First-principles data

Compound & Symmetry & Case & Functional & κ_L,a [W m⁻¹ K⁻¹] & Lattice thermal conductivity along the b axis [W m⁻¹ K⁻¹] & κ_L,c [W m⁻¹ K⁻¹] \\
\hline
LiRaS3Y & Cmcm, #63 & at 600 kelvin & r²SCAN & 1.8 & 0.94 & 1.4 \\